Calculated properties

Compound & Symmetry & System & Method & Film RI at 365 nm & Thin-film extinction coefficient (k) at λ = 365 nm \\
\hline
V2F7 & Pbcn, #60 & gap: HSE06, wavelength: 365, period: 100, width: 30, height: 150 & r2SCAN, with independent particles & 1.73 & 0.09 \\